Simulation summary

formula, space group, system, functional, remark, result
RbGe3As3, Pnma, "O on As's site, site 4c at 0.12 0.25 0.42, in the growth that favours it most", r2SCAN+rVV10 with HSE06 band edges, further charges may be stable, formation energy at the VBM for charge state +1 1.10 eV; formation energy at the VBM for charge state 0 1.67 eV; formation energy at the VBM for charge state -1 2.23 eV
CdI2-type HfS₂, -, "interstitial lithium atom (Liᵢ), at the chemical potential limit most favorable to the defect", r2SCAN+rVV10 with HSE06 band edges, -, formation energy at the VBM for charge state +1 -1.67 eV; formation energy at the VBM for charge state 0 0.16 eV
X2-Y₂SiO₅, -, "substitutional arsenic on the silicon site (As_Si), at the chemical potential limit most favorable to the defect", r2SCAN with HSE06 band edges, -, formation energy at the VBM for charge state +1 -2.65 eV; formation energy at the VBM for charge state 0 1.82 eV; formation energy at the VBM for charge state -1 5.45 eV; formation energy at the VBM for charge state -2 11.08 eV; formation energy at the VBM for charge state -3 15.97 eV
Cd₂P₆O₁₇, "P2₁/c, No. 14", "cadmium self-interstitial (Cdᵢ), at the chemical potential limit most favorable to the defect", r2SCAN with HSE06 band edges, "further charges may be stable; By its imaginary polar vibration the perfect crystal would distort at 0 K, and these numbers are for the undistorted form", formation energy at the VBM for charge state +2 -4.42 eV; formation energy at the VBM for charge state +1 -0.37 eV; formation energy at the VBM for charge state 0 3.67 eV